First-principles data

Task: estimate the DFT (r2SCAN) result for rhombohedral Sc4MgPdGa2 in R-3m.
Answer: mean Bader effective charge Q_B of Sc 1.41 e, mean Bader effective charge Q_B of Mg 1.18 e, mean Bader effective charge Q_B of Pd -1.96 e and mean Bader effective charge Q_B of Ga -2.42 e

Q: What does DFT (r2SCAN) give for Ba2Pt8As in Amm2?
A: The mean Bader effective charge Q_B of Ba is 1.35 e, the mean Bader effective charge Q_B of Pt is -0.37 e and the mean Bader effective charge Q_B of As is 0.24 e.

Task: estimate the r²SCAN+rVV10 result for triclinic C13H6Br2ClN2O3Re in P-1.
Answer: mean Bader effective charge Q_B of Re 1.55 e, mean Bader effective charge Q_B of C 0.36 e, mean Bader effective charge Q_B of O -1.21 e, mean Bader effective charge Q_B of N -1.32 e, mean Bader effective charge Q_B of H 0.12 e and mean Bader effective charge Q_B of Br -0.01 e

Q: What does r²SCAN+rVV10 give for Fr2CaTe2 in Ibam?
A: The mean Bader effective charge Q_B of Fr is 0.76 e, the mean Bader effective charge Q_B of Ca is 1.42 e and the mean Bader effective charge Q_B of Te is -1.47 e.